Simulation summary

When BaSrZr2SeS5 (space group Pmc21) is calculated with r2SCANh, the cell volume V is 499.6 Å³ and the number of atoms in the cell is 20.
We ran GGA-PBEsol on Sc2InAlN4 (space group R3m) and found that its unit cell volume (hexagonal axes) is 259.0 Å³, its number of atoms in the cell is 24 and its volume per atom is 10.79 Å³.
We ran PET-MAD-S 1.6 (machine-learned potential) on Ta4InTe4Se4 (space group F-43m) and found that its cell volume V is 1390 Å³ and its number of formula units Z is 4.
We ran MS-B86bl on Zr4Ta3TiGe4 (space group I-42m) and found that its unit cell volume is 441.6 Å³ and its number of formula units Z is 2.
When ideal beta-cristobalite GeO2 (space group Fd-3m) is calculated with DFT-LDA (remark: doubtful), the unit cell volume (24 atoms) is 503.1 Å³.
We ran PET-OMAD-S (machine-learned potential) on BaAu2P2 (space group I4/mmm) and found that its unit cell volume (Z = 2) is 204.1 Å³.
When InSi3N5 (space group P212121) is calculated with r2SCAN meta-GGA, the volume of the conventional unit cell (Z = 4) is 421.6 Å³ and the volume per atom is 11.71 Å³.
We ran GGA-PBEsol on β′-MgAg and found that its unit cell volume is 35.36 Å³ and its number of atoms in the cell is 2.